Calculated properties

## amorphous La2Hf2O7, O vacancy, mean over sites
HSE results
remark: this method missed its lab check; a learned potential made the glass; only 3 of 6 sites gave a value
vertical trap level above the valence band edge for q = -1 → -2: 5.45 eV
vertical defect level below Ec, charge state -1 to -2: -0.13 eV

## amorphous Ta28.57O71.43 (at.%), chlorine incorporated on the oxygen site, site-averaged
HSE results
remark: this method missed its lab check; a learned potential made the glass; only 1 of 6 sites gave a value
vertical trap level above the valence band edge for q = -1 → 0: 3.45 eV
vertical defect level below Ec, charge state -1 to 0: 1.60 eV

## amorphous Hf2Si2O5N2, interstitial B, mean over sites
HSE results
remark: this method missed its lab check in oxides; a learned potential made the glass
vertical trap level above the valence band edge for q = +2 → +3: 0.50 eV
vertical defect level below Ec, charge state +2 to +3: 3.84 eV
vertical trap level above the valence band edge for q = +2 → +1: 3.71 eV
vertical defect level below Ec, charge state +2 to +1: 0.64 eV

## amorphous Al25Si12.5O62.5 (at.%), hafnium incorporated on the aluminum site, site-averaged
HSE results
remark: this method missed its lab check; a learned potential made the glass; HSE06 spreads holes too much in silica
vertical trap level above the valence band edge for q = 0 → +1: 3.23 eV
vertical defect level below Ec, charge state 0 to +1: 2.51 eV
vertical trap level above the valence band edge for q = -1 → 0: 2.29 eV
vertical defect level below Ec, charge state -1 to 0: 3.45 eV

## amorphous Al2O3, Co on Al's site, mean over sites
HSE results
remark: this method missed its lab check; a learned potential made the glass
vertical trap level above the valence band edge for q = -2 → -1: 3.80 eV
vertical defect level below Ec, charge state -2 to -1: 1.67 eV

## amorphous Al28.57Mg14.29O57.14 (at.%), carbon incorporated on the oxygen site, site-averaged
HSE results
remark: this method missed its lab check; a learned potential made the glass; only 3 of 6 sites gave a value
vertical trap level above the valence band edge for q = 0 → -1: 4.86 eV
vertical defect level below Ec, charge state 0 to -1: 0.33 eV

## amorphous Si2N2O, Cl on N's site, mean over sites
HSE results
remark: this method missed its lab check in oxides; a learned potential made the glass; only 1 of 6 sites gave a value
vertical trap level above the valence band edge for q = +2 → +1: 4.04 eV
vertical defect level below Ec, charge state +2 to +1: 1.09 eV

## amorphous Si42.86N57.14 (at.%), cobalt in an interstitial position, site-averaged
HSE results
remark: this method missed its lab check in oxides; a learned potential made the glass
vertical trap level above the valence band edge for q = +2 → +1: 1.91 eV
vertical defect level below Ec, charge state +2 to +1: 2.30 eV
vertical trap level above the valence band edge for q = +1 → +2: 0.31 eV
vertical defect level below Ec, charge state +1 to +2: 3.91 eV

## amorphous Hf16.67Si16.67O66.67 (at.%), carbon incorporated on the oxygen site, site-averaged
HSE results
remark: this method missed its lab check; a learned potential made the glass
vertical trap level above the valence band edge for q = -2 → -1: 2.27 eV
vertical defect level below Ec, charge state -2 to -1: 3.67 eV